Calculations on K3Cu3Se2S (space group Cmcm) with r²SCAN+rVV10 yield a net magnetic moment per formula unit of 0.00 μB.

Calculations on SmZnGa3 (space group I-4m2) with r2SCAN meta-GGA (remark: 4f moments left out) yield a net magnetic moment per formula unit of 0.00 μB.